DFT results

## cubic NiBaO3 in Pm-3m
HSE06 hybrid DFT results
remark: doubtful
volume of the unit cell: 61.36 Å³
number of formula units Z: 1

## trigonal Zr2Hf2C in P-3m1
HSE06 hybrid DFT results
volume of the unit cell: 96.39 Å³
number of atoms in the cell: 5
volume per atom: 19.28 Å³